Cd3HgS2Se2 (space group R3m), +2.25% shear strain between [0001] and [11-20]
functional: PET-OMat-S (machine-learned potential)
lowest ω_opt(Γ) (< 0 if imaginary): 22.70 cm⁻¹

ThCr2Ge2 (space group I4/mmm)
functional: MACE-MPA-0 (machine-learned potential)
remark: without LO-TO splitting
highest optical phonon frequency at Γ: 251 cm⁻¹

Ca4SbAs2 (space group I-42d)
functional: r2SCAN+rVV10
unscreened intraband plasma energy: 1.90 eV
lowest plasmon excitation energy: 13.88 eV
solar absorptivity of the opaque material: 69 %
visible light transmission (VLT) through a 10 nm film: 74 %
energy width ΔE of the hyperbolic window: 0.00 eV
mean imaginary part of the interband dielectric function from 800 to 2500 nm: 10

dysprosium bismuthide (space group Fm-3m)
functional: r2SCAN+rVV10
position of the reflectivity dip: 570 nm
reflectance at the local minimum of the reflection spectrum: 41 %

Mg0.125Zn0.875TiO3 (space group R-3), chemically disordered alloy
functional: DFT-HSE06
calculated band gap with SOC: 4.80 eV
calculated direct gap Eg^dir: 4.85 eV
calculated bowing parameter b of the energy gap: 0.42 eV

Cs4AgBr3 (space group Cmmm)
functional: DFT-HSE06
calculated energy gap: 2.6 eV

CoNiAs2 (space group P-3m1)
functional: DFT-PBEsol
V/N: 14 Å³ per atom

wurtzite-derived zinc silicon nitride, temperature: 300, grain: 20
functional: DFT-r2SCAN
κL along the highest-κ direction at room temperature (r2SCAN, BTE): 59.89 W/m·K
average lattice thermal conductivity κL at room temperature without isotope scattering (Boltzmann transport equation, r2SCAN): 57.35 W/m·K
four-phonon (4ph) share of scattering among the phonons responsible for heat transport at room temperature from the Peierls–Boltzmann equation in r2SCAN: 4.0 %
phonon mean free path at 50% cumulative lattice thermal conductivity at room temperature (BTE, r2SCAN): 744.4 nm
κL along a at room temperature (BTE, r2SCAN): 51.22 W/m·K
κ_lat,b (300 K, BTE, r2SCAN): 55.26 W/m·K

HfAuAl (space group P-6m2)
functional: DFT-r2SCAN
C11: 266 GPa
C12: 110 GPa
C13: 97.9 GPa
C33: 192 GPa
C44: 79.1 GPa

B2 TaRu (space group Pm-3m)
functional: DFT-r2SCAN
colour parameter L*: 73
CIELAB a* (+ red, − green): -1
color parameter b*: -8
chroma (C*ab): 8

C8H24La2O20P4 (space group P-1)
functional: DFT-HSE06
calculated energy gap: 5.3 eV

tetragonal WSi2(110)/α-BaCu2S2(001) interface
functional: r2SCAN+rVV10
remark: this method failed a lab check: work of separation
W_sep: 2.15 J/m2

LaScAu4In2 (space group R-3m)
functional: DFT-r2SCAN
principal component of the electric field gradient at the scandium site: 0.57 ×10²¹ V/m²
ηQ(Sc): 0.00
magnitude of e²qQ/h at the Sc site: 3.04 MHz
highest-frequency Sc NQR line: 0.652 MHz
principal component of the electric field gradient at the indium site: 0.68 ×10²¹ V/m²

montroydite (mercuric oxide)
functional: r2SCAN+rVV10
average on-site IFC (Hg): 212 N/m
average on-site IFC (O): 165 N/m

TlAgCeF6 (space group P-31c)
functional: DFT-r2SCAN
formation enthalpy: -2.9 eV per atom

Ba2SnS4 (space group Ama2)
functional: r2SCAN+D3(BJ)
lowest ω_opt(Γ) (< 0 if imaginary): 41.97 cm⁻¹
orientationally averaged electronic relative permittivity εr,∞: 4.692
directionally averaged long-wavelength refractive index: 2.166